Computed values

[r2SCAN] NaCl-type yttrium arsenide, ε_biax = -3% in the (001) plane (remark: doubtful): e-ph resistivity at room temperature (I ∥ ab) = 23.09 uOhm cm, ρc (phonon-limited, 300 K) = 29.56 uOhm cm, dimensionless electron–phonon coupling λel-ph = 0.091, electronic mean free path at room temperature = 34.04 nm
[HSE06+D3] BeGeF₄ (P2₁): calculated Eg = 6.59 eV
[r2SCAN] Ag₂UTcO₆ (R3̄): ρ = 8.41 g/cc, energy relative to competing phases = 70 meV/atom, E_coh per atom = 5.30 eV/atom
[G0W0@r²SCAN, before the exciton] RbReO4 (I41/a): calculated G0W0 band gap without excitonic effects = 7.43 eV